Calculated properties

Formula, Space group, Theory, Result
Rb3SrCd2Cl9, P-3m1, r2SCAN+rVV10, principal EFG component Vzz at the Sr site -1.97 ×10²¹ V/m²; ηQ(Sr) 0.00; Sr NQCC (absolute value) 14.5 MHz; position of the highest-frequency peak in the strontium NQR spectrum 2.42 MHz; principal EFG component Vzz at the Cd site 0.34 ×10²¹ V/m²; ηQ(Cd) 0.00
Cu2Au3Ge, P4/mmm, DFT (r2SCAN), principal EFG component Vzz at the Ge site 3.57 ×10²¹ V/m²; ηQ(Ge) 0.00; Ge NQCC (absolute value) 16.9 MHz; position of the highest-frequency peak in the germanium NQR spectrum 2.82 MHz